{"compound": "C24H20Mn3N10O10", "space_group": "P-1, No. 2", "method": "r²SCAN+rVV10", "nearest neighbours (Mn–O) [Å]": 2.12}
{"compound": "Ca6Au3Ge5", "space_group": "Cm, No. 8", "method": "r²SCAN", "nearest neighbours (Ge–Ge) [Å]": 2.54, "nearest neighbours (Au–Ge) [Å]": 2.59, "nearest neighbours (Ca–Au) [Å]": 3.07, "nearest neighbours (Ca–Ge) [Å]": 3.07}
{"compound": "Zr6FeSn2", "space_group": "P-62m, No. 189", "method": "r²SCAN", "nearest neighbours (Zr–Fe) [Å]": 2.62, "nearest neighbours (Zr–Sn) [Å]": 3.02}
{"compound": "Ti5GaAl4", "space_group": "P4/mmm", "method": "r²SCAN", "nearest neighbours (Ti–Ga) [Å]": 2.79, "nearest neighbours (Al–Al) [Å]": 2.81, "nearest neighbours (Ti–Ti) [Å]": 2.81}